First-principles data

Ba2YInTe5 [Cmc21] by r2SCAN+rVV10 → non-polar reference's energy above the crystal 141 meV/atom
Ag2ZnGeS4 [Pmn21] by r²SCAN → non-polar reference's energy above the crystal 212 meV/atom